First-principles data

| formula | symmetry | system | functional | remark | result |
|---|---|---|---|---|---|
| silver ditungstate (Ag2W2O7) | P-1 | chromium replacing tungsten (CrW), Wyckoff position 2i (0.23, 0.25, 0.72) | r2SCAN with HSE06 band edges | - | zero phonon line (hole capture at charge -1) 1.44 eV; relaxation energy (hole capture at charge -1) 0.46 eV; mean phonon energy (hole capture at charge -1) 69 meV; classical barrier to nonradiative capture (hole capture at charge -1) 0.52 eV; emission peak if radiative (hole capture at charge -1) 0.98 eV; emission width at 300 K (hole capture at charge -1) 0.45 eV |
| ZnSnSbAs | Cc | oxygen replacing antimony (OSb) | r2SCAN+rVV10 with HSE06 band edges | - | zero phonon line (electron capture at charge +1) 0.27 eV; relaxation energy (electron capture at charge +1) 0.24 eV; mean phonon energy (electron capture at charge +1) 13 meV; lower bound on the Huang Rhys factor (electron capture at charge +1) 19.1; classical barrier to nonradiative capture (electron capture at charge +1) 0.00 eV |
| C6H3N2SBr | P-1 | oxygen replacing nitrogen (ON), Wyckoff position 2i (0.31, 0.73, 0.94) | r2SCAN+rVV10 with HSE06 band edges | further charges may be stable | zero phonon line (electron capture at charge +1) 2.21 eV; relaxation energy (electron capture at charge +1) 0.20 eV; mean phonon energy (electron capture at charge +1) 88 meV; classical barrier to nonradiative capture (electron capture at charge +1) 5.01 eV; emission peak if radiative (electron capture at charge +1) 2.01 eV; emission width at 300 K (electron capture at charge +1) 0.32 eV |
| BaIn2O4 | P2_1/c | potassium replacing barium (KBa), Wyckoff position 4e at (0.08, 0.24, 0.44) | DD-RSH-CAM | - | zero phonon line (electron capture at charge 0) 2.30 eV; relaxation energy (electron capture at charge 0) 1.39 eV; mean phonon energy (electron capture at charge 0) 39 meV; lower bound on the Huang Rhys factor (electron capture at charge 0) 35.5; classical barrier to nonradiative capture (electron capture at charge 0) 0.15 eV; emission peak if radiative (electron capture at charge 0) 0.92 eV |
| AgZnAsO4 | I-4 | Mn on Zn's site | r2SCAN with HSE06 band edges | - | zero phonon line (electron capture at charge +1) 1.81 eV; relaxation energy (electron capture at charge +1) 0.94 eV; mean phonon energy (electron capture at charge +1) 69 meV; classical barrier to nonradiative capture (electron capture at charge +1) 0.21 eV; emission peak if radiative (electron capture at charge +1) 0.88 eV; emission width at 300 K (electron capture at charge +1) 0.64 eV |
| Dy3AgGeS7 | P6_3 | vacancy on the sulfur sublattice (VS), 6c site (0.1, 0.58, 0.65) | r2SCAN with HSE06 band edges | further charges may be stable | zero phonon line (electron capture at charge +2) 1.64 eV; relaxation energy (electron capture at charge +2) 1.10 eV; mean phonon energy (electron capture at charge +2) 10 meV; lower bound on the Huang Rhys factor (electron capture at charge +2) 107.9; classical barrier to nonradiative capture (electron capture at charge +2) 0.06 eV |
| Lu(SeO3)F | P2_1/m | hydrogen in an interstitial position (H_i) | r2SCAN with HSE06 band edges | - | zero phonon line (hole capture at charge 0) 2.78 eV; relaxation energy (hole capture at charge 0) 1.82 eV; mean phonon energy (hole capture at charge 0) 43 meV; lower bound on the Huang Rhys factor (hole capture at charge 0) 42.3; classical barrier to nonradiative capture (hole capture at charge 0) 0.13 eV; emission peak if radiative (hole capture at charge 0) 0.97 eV |
| RbNaS | P4/nmm | fluorine replacing sulfur (FS) | r2SCAN+rVV10 with HSE06 band edges | - | zero phonon line (hole capture at charge 0) 2.72 eV; relaxation energy (hole capture at charge 0) 0.61 eV; mean phonon energy (hole capture at charge 0) 25 meV; lower bound on the Huang Rhys factor (hole capture at charge 0) 24.9; classical barrier to nonradiative capture (hole capture at charge 0) 1.83 eV; emission peak if radiative (hole capture at charge 0) 2.11 eV |
| Sr3MgPtO6 | R-3c | nitrogen replacing oxygen (NO) | r2SCAN with HSE06 band edges | - | zero phonon line (electron capture at charge 0) 2.37 eV; relaxation energy (electron capture at charge 0) 0.78 eV; mean phonon energy (electron capture at charge 0) 55 meV; lower bound on the Huang Rhys factor (electron capture at charge 0) 14.2; emission peak if radiative (electron capture at charge 0) 1.59 eV |
| Lu2WO6 | P2_12_12_1 | zirconium replacing lutetium (ZrLu), site at 0.01 0.1 0.47, multiplicity 4, Wyckoff letter a | r2SCAN with HSE06 band edges | further charges may be stable | zero phonon line (hole capture at charge 0) 3.88 eV; relaxation energy (hole capture at charge 0) 0.88 eV; mean phonon energy (hole capture at charge 0) 76 meV; lower bound on the Huang Rhys factor (hole capture at charge 0) 11.6; classical barrier to nonradiative capture (hole capture at charge 0) 2.56 eV; emission peak if radiative (hole capture at charge 0) 3.00 eV |
| Hg3CdS4 | I-42m | S on Cd's site | r2SCAN+rVV10 with HSE06 band edges | further charges may be stable | zero phonon line (hole capture at charge 0) 0.62 eV; relaxation energy (hole capture at charge 0) 0.47 eV; mean phonon energy (hole capture at charge 0) 16 meV; classical barrier to nonradiative capture (hole capture at charge 0) 0.01 eV |
| molybdenum sulfide selenide (MoSeS) | P-3m1 | vacancy on the selenium sublattice (VSe) | r2SCAN+rVV10 with HSE06 band edges | - | zero phonon line (hole capture at charge -1) 0.78 eV; relaxation energy (hole capture at charge -1) 0.08 eV; emission peak if radiative (hole capture at charge -1) 0.70 eV; emission width at 300 K (hole capture at charge -1) 0.15 eV |
| Al3O3N | R-3m | carbon replacing oxygen (CO) | r2SCAN with HSE06 band edges | further charges may be stable | zero phonon line (electron capture at charge 0) 3.44 eV; relaxation energy (electron capture at charge 0) 3.08 eV; mean phonon energy (electron capture at charge 0) 65 meV; lower bound on the Huang Rhys factor (electron capture at charge 0) 47.6; classical barrier to nonradiative capture (electron capture at charge 0) 0.01 eV |
| calcium thiosilicate (Ca2SiS4) | Pnma | vacancy on the silicon sublattice (VSi) | r2SCAN with HSE06 band edges | further charges may be stable | zero phonon line (hole capture at charge -2) 2.52 eV; relaxation energy (hole capture at charge -2) 0.94 eV; mean phonon energy (hole capture at charge -2) 20 meV; lower bound on the Huang Rhys factor (hole capture at charge -2) 47.0; classical barrier to nonradiative capture (hole capture at charge -2) 0.67 eV; emission peak if radiative (hole capture at charge -2) 1.59 eV |
| Ba2TmNbO6 | Fm-3m | Nb vacancy | r2SCAN with HSE06 band edges | - | zero phonon line (hole capture at charge -2) 2.34 eV; relaxation energy (hole capture at charge -2) 1.68 eV; mean phonon energy (hole capture at charge -2) 15 meV; lower bound on the Huang Rhys factor (hole capture at charge -2) 108.4 |
| Hf7ZrO16 | P-1 | zirconium interstitial (Zr_i) | r2SCAN with HSE06 band edges | further charges may be stable | zero phonon line (hole capture at charge +3) 2.94 eV; relaxation energy (hole capture at charge +3) 0.87 eV; mean phonon energy (hole capture at charge +3) 69 meV; lower bound on the Huang Rhys factor (hole capture at charge +3) 12.5; emission peak if radiative (hole capture at charge +3) 2.07 eV |
| lithium hexafluoroarsenate (LiAsF6) | R-3 | oxygen replacing fluorine (OF) | r2SCAN with HSE06 band edges | - | zero phonon line (hole capture at charge -1) 4.96 eV; relaxation energy (hole capture at charge -1) 1.90 eV; mean phonon energy (hole capture at charge -1) 71 meV; lower bound on the Huang Rhys factor (hole capture at charge -1) 26.9; classical barrier to nonradiative capture (hole capture at charge -1) 1.24 eV; emission peak if radiative (hole capture at charge -1) 3.07 eV |
| WMoO6 | Amm2 | interstitial O | r2SCAN with HSE06 band edges | - | zero phonon line (electron capture at charge +1) 1.40 eV; relaxation energy (electron capture at charge +1) 1.39 eV; mean phonon energy (electron capture at charge +1) 52 meV; classical barrier to nonradiative capture (electron capture at charge +1) 0.00 eV |
| Li4TaNb3O12 | R3 | vacancy on the tantalum sublattice (VTa) | r2SCAN with HSE06 band edges | - | zero phonon line (hole capture at charge -1) 2.54 eV; relaxation energy (hole capture at charge -1) 1.91 eV |
| FrSc(SeO4)2 | P-3 | magnesium replacing scandium (MgSc) | r2SCAN with HSE06 band edges | further charges may be stable | zero phonon line (electron capture at charge 0) 4.20 eV; relaxation energy (electron capture at charge 0) 1.47 eV; mean phonon energy (electron capture at charge 0) 57 meV; lower bound on the Huang Rhys factor (electron capture at charge 0) 25.8; classical barrier to nonradiative capture (electron capture at charge 0) 1.27 eV; emission peak if radiative (electron capture at charge 0) 2.73 eV |
| ZnSiAsP | I2_12_12_1 | cobalt replacing zinc (CoZn) | r2SCAN with HSE06 band edges | further charges may be stable | zero phonon line (hole capture at charge -1) 1.21 eV; relaxation energy (hole capture at charge -1) 0.18 eV; mean phonon energy (hole capture at charge -1) 29 meV; lower bound on the Huang Rhys factor (hole capture at charge -1) 6.1; classical barrier to nonradiative capture (hole capture at charge -1) 1.46 eV; emission peak if radiative (hole capture at charge -1) 1.03 eV |
| BeCdSi2P4 | I-4 | oxygen replacing phosphorus (OP) | r2SCAN with HSE06 band edges | further charges may be stable | zero phonon line (hole capture at charge -1) 1.10 eV; relaxation energy (hole capture at charge -1) 0.55 eV; mean phonon energy (hole capture at charge -1) 27 meV; lower bound on the Huang Rhys factor (hole capture at charge -1) 20.1; classical barrier to nonradiative capture (hole capture at charge -1) 0.14 eV; emission peak if radiative (hole capture at charge -1) 0.56 eV |
| KAuSe | Cmcm | nitrogen replacing selenium (NSe) | r2SCAN+rVV10 with HSE06 band edges | - | zero phonon line (hole capture at charge -1) 1.64 eV; relaxation energy (hole capture at charge -1) 0.29 eV; mean phonon energy (hole capture at charge -1) 19 meV; lower bound on the Huang Rhys factor (hole capture at charge -1) 15.0; classical barrier to nonradiative capture (hole capture at charge -1) 1.56 eV; emission peak if radiative (hole capture at charge -1) 1.35 eV |
| Bi2Si3O9 | P6_3/m | bismuth interstitial (Bi_i) | r2SCAN with HSE06 band edges | further charges may be stable | zero phonon line (hole capture at charge +2) 2.61 eV; relaxation energy (hole capture at charge +2) 1.33 eV; emission peak if radiative (hole capture at charge +2) 1.28 eV; emission width at 300 K (hole capture at charge +2) 0.73 eV |
| Cu2CdSnTeSe3 | Cm | Sb on Sn's site | r2SCAN+rVV10 with HSE06 band edges | - | zero phonon line (hole capture at charge 0) 0.43 eV; relaxation energy (hole capture at charge 0) 0.15 eV; mean phonon energy (hole capture at charge 0) 16 meV; lower bound on the Huang Rhys factor (hole capture at charge 0) 9.0; classical barrier to nonradiative capture (hole capture at charge 0) 0.14 eV; emission peak if radiative (hole capture at charge 0) 0.29 eV |
| 2H-molybdenum disulphide | P6_3/mmc | bromine replacing sulfur (BrS) | DD-RSH-CAM | - | zero phonon line (hole capture at charge 0) 0.88 eV; relaxation energy (hole capture at charge 0) 0.21 eV; mean phonon energy (hole capture at charge 0) 27 meV; lower bound on the Huang Rhys factor (hole capture at charge 0) 7.5; classical barrier to nonradiative capture (hole capture at charge 0) 0.55 eV; emission peak if radiative (hole capture at charge 0) 0.67 eV |
| rutile (titanium dioxide) | - | rhodium replacing titanium (RhTi) | r2SCAN with HSE06 band edges | further charges may be stable | zero phonon line (electron capture at charge 0) 2.06 eV; relaxation energy (electron capture at charge 0) 0.52 eV; mean phonon energy (electron capture at charge 0) 80 meV; lower bound on the Huang Rhys factor (electron capture at charge 0) 6.5; classical barrier to nonradiative capture (electron capture at charge 0) 1.14 eV; emission peak if radiative (electron capture at charge 0) 1.54 eV |
| UO3 | Pm-3m | U vacancy | r2SCAN with HSE06 band edges | The perfect crystal gains by a distortion that a defect or a carrier set off in another calculation, so it is probably unstable at 0 K, and these numbers are for the undistorted form | zero phonon line (hole capture at charge -3) 1.99 eV; relaxation energy (hole capture at charge -3) 0.93 eV; classical barrier to nonradiative capture (hole capture at charge -3) 0.30 eV; emission peak if radiative (hole capture at charge -3) 1.05 eV |
| cubic cesium potassium antimonide | - | hydrogen in an interstitial position (H_i) | r2SCAN+rVV10 with HSE06 band edges | further charges may be stable | zero phonon line (hole capture at charge -1) 1.19 eV; relaxation energy (hole capture at charge -1) 0.62 eV; mean phonon energy (hole capture at charge -1) 14 meV; lower bound on the Huang Rhys factor (hole capture at charge -1) 44.8; classical barrier to nonradiative capture (hole capture at charge -1) 0.13 eV; emission peak if radiative (hole capture at charge -1) 0.57 eV |
| 3R-tungsten diselenide | R3m | nickel replacing tungsten (NiW) | r2SCAN+rVV10 with HSE06 band edges | - | zero phonon line (electron capture at charge 0) 0.89 eV; relaxation energy (electron capture at charge 0) 0.03 eV; emission peak if radiative (electron capture at charge 0) 0.86 eV; emission width at 300 K (electron capture at charge 0) 0.10 eV |
| scandium tantalate (ScTaO4) | Pnc2 | vacancy on the scandium sublattice (VSc) | r2SCAN with HSE06 band edges | further charges may be stable | zero phonon line (electron capture at charge 0) 3.52 eV; relaxation energy (electron capture at charge 0) 1.35 eV; mean phonon energy (electron capture at charge 0) 85 meV; lower bound on the Huang Rhys factor (electron capture at charge 0) 15.9; classical barrier to nonradiative capture (electron capture at charge 0) 0.87 eV; emission peak if radiative (electron capture at charge 0) 2.16 eV |
| YSO (Y2SiO5) | P2_1/c | fluorine replacing oxygen (FO), Wyckoff position 4e at (0.11, 0.12, 0.94) | r2SCAN with HSE06 band edges | further charges may be stable | zero phonon line (hole capture at charge 0) 5.56 eV; relaxation energy (hole capture at charge 0) 1.31 eV; mean phonon energy (hole capture at charge 0) 52 meV; lower bound on the Huang Rhys factor (hole capture at charge 0) 25.1; classical barrier to nonradiative capture (hole capture at charge 0) 3.47 eV; emission peak if radiative (hole capture at charge 0) 4.26 eV |